When rhombohedral ordered NiGa0.75Al0.25 [R3, rhombohedral] is calculated with r²SCAN, the E_form is -0.46 eV atom⁻¹. When rhombohedral In2SnB6O12 [R-3, rhombohedral] is calculated with r²SCAN, the E_form is -2.21 eV atom⁻¹. When rhombohedral CdPb2Br6 [R-3m, rhombohedral] is calculated with HSE06 (remark: doubtful: it includes the strain energy of another functional's geometry), the E_form is -1.02 eV atom⁻¹. When trigonal Zr4TiNbN6 [P3m1, trigonal] is calculated with HSE06 (remark: doubtful: it includes the strain energy of another functional's geometry), the E_form is -1.68 eV atom⁻¹. We ran PBEsol on rhombohedral ordered Mg0.75Zn0.25O [R-3m, rhombohedral] and found that its E_form is -2.46 eV atom⁻¹. When OsPdSb6 [Pn-3] is calculated with r²SCAN, the E_form is -0.21 eV atom⁻¹. When tetragonal B2PAs [I-42d, tetragonal] is calculated with PBEsol, the E_form is -0.23 eV atom⁻¹. We ran optB88-vdW on monoclinic ScYTl2Te3S [Pm, monoclinic] (remark: doubtful: it includes the strain energy of another functional's geometry) and found that its E_form is -1.17 eV atom⁻¹. When KBaMnO4 [Pnma] is calculated with r2SCAN+U, the E_form is -2.24 eV atom⁻¹. When orthorhombic YTe5 [Cmcm, orthorhombic] is calculated with r2SCAN+rVV10, the E_form is -0.62 eV atom⁻¹. When monoclinic ordered Sc3AsSe0.5S1.5 [C2/m, monoclinic] is calculated with r²SCAN, the E_form is -1.91 eV atom⁻¹. We ran r²SCAN on Ba6Ca5 [Immm] and found that its E_form is 0.06 eV atom⁻¹. When cubic TiAg2In [F-43m, cubic] is calculated with LDA, the E_form is -0.04 eV atom⁻¹. When trigonal LaYCN2O2 [P3m1, trigonal] is calculated with PBEsol, the E_form is -2.22 eV atom⁻¹. When tetragonal CaAu2Ag2 [I4/mmm, tetragonal] is calculated with optB88-vdW, the E_form is -0.40 eV atom⁻¹. We ran r2SCAN+U on trigonal Tl3CdMn2F9 [P-3m1, trigonal] and found that its E_form is -2.48 eV atom⁻¹.